Calculated properties

[r2SCAN meta-GGA] intermetallic Ca2CoIr3 [#166]: density = 11.5 g cm⁻³
[r2SCAN+rVV10] Hf2PSe2 [#166]: K_0 = 51 GPa
[r2SCAN meta-GGA] intermetallic RhAu2Zn6 [#12]: K_0 = 136 GPa
[GW (G₀W₀@r2SCAN)] indium molybdenum oxide (InMoO4) [#164]: calculated lowest direct bandgap = 5.66 eV, Z_VBM = 0.79, Z(CBM) = 0.78, calculated band gap in the presence of spin-orbit coupling = 5.49 eV, calculated E_g^dir (with SOC) = 5.65 eV
[r2SCAN meta-GGA] La2TaNbN5 [Cmc21]: number of 4d electrons per niobium atom in filled states = 3.0, band center ε_4d − E_F of occupied Nb states = -4.98 eV, number of 2p electrons per nitrogen atom in filled states = 4.0, band center ε_2p − E_F of occupied N states = -4.14 eV
[DFT-LDA] fluorite-type cobalt disilicide, +2% biaxial strain in the (111) plane: basal-plane ρλ = 9.452 10⁻¹⁶ Ω m², ρλ product along [001] = 9.102 10⁻¹⁶ Ω m², strain energy per atom = 11.34 meV per atom, mean in-plane stress (negative in compression) = 7.081 GPa
[r2SCAN+rVV10] C34H22N4O8 [P-1]: electron effective mass along [010] = 5.9 m_e
[r2SCAN meta-GGA] intermetallic BaMgPt [#62]: V_zz(Ba) = 4.73 ×10²¹ V/m², (V_xx − V_yy)/V_zz at the Ba site = 0.31, unsigned quadrupole coupling constant (QCC) of Ba = 27.0 MHz, highest pure quadrupole resonance frequency of barium = 13.7 MHz, V_zz(Mg) = 0.91 ×10²¹ V/m², (V_xx − V_yy)/V_zz at the Mg site = 0.14
[r2SCAN+rVV10] thorium tin telluride (ThSnTe3) [#11]: Sn–Te nearest-neighbor distance = 2.99 Å, Th–Te nearest-neighbor distance = 3.17 Å
[r2SCAN+rVV10] BiSiS3 [#148], (0001) face: γ_surf = 0.13 J m⁻²
[r2SCAN meta-GGA] La2O3 [R-3c]: distance to the convex hull = 51 meV per atom, cohesive energy = 6.91 eV/atom, density = 6.14 g cm⁻³; vs experimental value: La2O3 (P-3m1): cohesive energy 6.98 eV per atom (atomization enthalpy at 298 K, from measured heats, thermochemical cycle), density 6.5 g/cm³
[r2SCAN meta-GGA] A15 Mo3Al [#223]: V_zz(Mo) = 11.2 ×10²¹ V/m², (V_xx − V_yy)/V_zz at the Mo site = 0.00, unsigned quadrupole coupling constant (QCC) of Mo = 5.96 MHz, highest pure quadrupole resonance frequency of molybdenum = 1.79 MHz, V_zz(Al) = 0.00 ×10²¹ V/m²
[r2SCAN with HSE06 band edges] diamond cubic Si [Fd-3m], Ir on Si's site, in the growth that favours it most: ΔE_f(q = +1) with the Fermi energy at the VBM = 1.63 eV, ΔE_f(q = 0) with the Fermi energy at the VBM = 2.17 eV, ΔE_f(q = -1) with the Fermi energy at the VBM = 3.12 eV, ΔE_f(q = -2) with the Fermi energy at the VBM = 4.58 eV
[GGA-PBEsol] intermetallic LaGa3 [#194], substitutional Si impurity at the Ga site, 1 in 18: density of states N(E) averaged over approximately E_F ± 0.4 eV = 0.304 states/eV per atom
[r2SCAN meta-GGA] CaMgSc4O8 [R3m]: energy separation ΔE to the next valence band = 0.04 eV
[r2SCAN meta-GGA] intermetallic FePt2 [#71]: size of the spin moment per iron atom with spin-orbit interaction included = 3.36 μB, size of the spin moment per platinum atom with spin-orbit interaction included = 0.31 μB, total spin moment M_spin with spin–orbit coupling (SOC) = 3.83 μB per formula unit